CrH2 [Fm-3m] by DFT (r2SCAN) (remark: not the ground state; doubtful) => unit cell volume (12 atoms) 81.85 Å³, volume per atom 6.821 Å³